{"formula": "Fr₃PdF₇", "sg": "P4/mbm", "xc": "r2SCAN meta-GGA", "volume of the unit cell [Å³]": 473.2, "number of atoms in the cell": 22}
{"formula": "V₆RuGe", "sg": "Pm-3", "xc": "r2SCAN meta-GGA", "volume of the unit cell (8 atoms) [Å³]": 106.4, "volume per atom [Å³]": 13.30}
{"formula": "silica (SiO₂)", "sg": "P2₁3", "xc": "DFT (PBE)", "volume of the unit cell (Z = 8) [Å³]": 379.0}
{"formula": "TaMo", "sg": "Cmmm", "xc": "DFT (PBE)", "volume of the unit cell [Å³]": 67.55, "number of atoms in the cell": 4}
{"formula": "YRuAl₂", "sg": "Cmcm", "xc": "HSE12s", "volume of the unit cell (16 atoms) [Å³]": 299.8, "volume per atom [Å³]": 18.74}
{"formula": "Gd₂Co₃OsGe₄", "sg": "P-4m2", "xc": "PBE+U", "volume of the unit cell [Å³]": 168.3, "number of atoms in the cell": 10}
{"formula": "WNbGeSi₃", "sg": "Pm", "xc": "DFT (PBEsol)", "volume of the unit cell [Å³]": 171.5, "number of formula units Z": 2, "volume per atom [Å³]": 14.29}
{"formula": "Fe₃Ni₁₃", "sg": "P-6m2", "xc": "r2SCAN meta-GGA", "volume of the unit cell (Z = 1) [Å³]": 172.2}
{"formula": "aluminum oxyfluoride (AlOF)", "sg": "Pmn2₁", "xc": "r2SCAN meta-GGA", "volume of the unit cell [Å³]": 56.10, "number of atoms in the cell": 6}
{"formula": "TiRuIrAl", "sg": "F-43m", "xc": "DFT (PBEsol)", "volume of the unit cell (16 atoms) [Å³]": 220.0, "volume per atom [Å³]": 13.75}
{"formula": "Ba₂H₃F", "sg": "Pmc2₁", "xc": "r2SCAN meta-GGA", "volume of the unit cell (Z = 2) [Å³]": 214.9}
{"formula": "Pd₁₀CdGaAs₂", "sg": "Pmmm", "xc": "DFT (PBEsol)", "volume of the unit cell (Z = 1) [Å³]": 216.3}